Simulation summary

With HSE06 + SOC, we obtain for holes in CuCo4GaS8 in F-43m a maximum power factor divided by relaxation time at 300 K with a Seebeck coefficient magnitude of at least 100 μV/K of 14 ×10¹⁰ W/(m K² s). Calculations on free carriers (electrons) in tetragonal AlCu2GaS4 in I-4 with r²SCAN + SOC yield a maximum power factor divided by relaxation time at 300 K with a Seebeck coefficient magnitude of at least 100 μV/K of 1.9 ×10¹⁰ W/(m K² s) and a maximum power factor divided by relaxation time at 600 K with a Seebeck coefficient magnitude of at least 100 μV/K of 5.2 ×10¹⁰ W/(m K² s). Calculations on free carriers (electrons) in monoclinic Ga2Te3 in Cc with HSE06 + SOC yield a (S²σ/τ)_max at T = 300 K of 14 ×10¹⁰ W/(m K² s), a (S²σ/τ)_max at T = 600 K of 44 ×10¹⁰ W/(m K² s) and a (S²σ/τ)_max at T = 900 K of 75 ×10¹⁰ W/(m K² s). With HSE06 + SOC, we obtain for holes in BeGeN2 in I-42d a (S²σ/τ)_max at T = 300 K of 22 ×10¹⁰ W/(m K² s), a (S²σ/τ)_max at T = 600 K of 62 ×10¹⁰ W/(m K² s) and a (S²σ/τ)_max at T = 900 K of 100 ×10¹⁰ W/(m K² s). Calculations on hole transport in famatinite-type AsCu3Se4 with r²SCAN + SOC (remark: The undoped crystal's own electrons and holes change the coefficient by 10 μV/K or more up to 10²¹ per cm³ at 300 K, up to 10²¹ at 600 K and up to 10²¹ at 900 K, and the second set's often at heavier doping and lower temperature too. Those values hang on the overlap, and on giving electrons and holes the same relaxation time. r2SCAN can close a real gap. HSE06 gives these bands no gap) yield a (S²σ/τ)_max at T = 300 K of 4.4 ×10¹⁰ W/(m K² s), a (S²σ/τ)_max at T = 600 K of 15 ×10¹⁰ W/(m K² s) and a (S²σ/τ)_max at T = 900 K of 26 ×10¹⁰ W/(m K² s). With r²SCAN + SOC, we obtain for hole transport in orthorhombic ordered Hg0.5Zn0.5Te in Pmn21 (remark: The undoped crystal's own electrons and holes change the coefficient by 10 μV/K or more up to 10¹⁸ per cm³ at 600 K and up to 10¹⁹ at 900 K, and the second set's often at heavier doping and lower temperature too. Those values, of which some even have their sign reversed, hang on the gap, and on giving electrons and holes the same relaxation time. r2SCAN usually makes a gap too narrow. HSE06 gives these bands a gap of 0.69 eV) a maximum power factor divided by relaxation time at 300 K with a Seebeck coefficient magnitude of at least 100 μV/K of 5.0 ×10¹⁰ W/(m K² s). With r²SCAN + SOC, we obtain for free carriers (electrons) in 3R-CaSi2 in R-3m (remark: The undoped crystal's own electrons and holes change the coefficient by 10 μV/K or more up to 10²¹ per cm³ at 300 K, up to 10²¹ at 600 K and up to 10²¹ at 900 K, and the second set's often at heavier doping and lower temperature too. Those values hang on the overlap, and on giving electrons and holes the same relaxation time. r2SCAN can close a real gap) a (S²σ/τ)_max at T = 300 K of 16 ×10¹⁰ W/(m K² s), a (S²σ/τ)_max at T = 600 K of 45 ×10¹⁰ W/(m K² s) and a (S²σ/τ)_max at T = 900 K of 70 ×10¹⁰ W/(m K² s). With HSE06 + SOC, we obtain for hole transport in orthorhombic GeNbRh in Pnma a (S²σ/τ)_max at T = 300 K of 1.6 ×10¹⁰ W/(m K² s), a (S²σ/τ)_max at T = 600 K of 4.9 ×10¹⁰ W/(m K² s) and a (S²σ/τ)_max at T = 900 K of 7.7 ×10¹⁰ W/(m K² s). Calculations on free carriers (electrons) in monoclinic Cu2Se3Zr in C2/m with HSE06 + SOC yield a (S²σ/τ)_max at T = 300 K of 6.5 ×10¹⁰ W/(m K² s), a (S²σ/τ)_max at T = 600 K of 17 ×10¹⁰ W/(m K² s) and a (S²σ/τ)_max at T = 900 K of 24 ×10¹⁰ W/(m K² s). Calculations on holes in ZnGa2Te2S2 in P1 with HSE06 + SOC yield a (S²σ/τ)_max at T = 300 K of 8.9 ×10¹⁰ W/(m K² s), a (S²σ/τ)_max at T = 600 K of 23 ×10¹⁰ W/(m K² s) and a (S²σ/τ)_max at T = 900 K of 37 ×10¹⁰ W/(m K² s). Calculations on hole transport in hexagonal B4HfIr3 in P63/m with HSE06 + SOC yield a (S²σ/τ)_max at T = 300 K of 0.95 ×10¹⁰ W/(m K² s), a (S²σ/τ)_max at T = 600 K of 0.52 ×10¹⁰ W/(m K² s) and a (S²σ/τ)_max at T = 900 K of 0.034 ×10¹⁰ W/(m K² s). With HSE06 + SOC, we obtain for hole transport in monoclinic BiGeTe3 in C2/m a maximum power factor divided by relaxation time at 600 K with a Seebeck coefficient magnitude of at least 100 μV/K of 30 ×10¹⁰ W/(m K² s).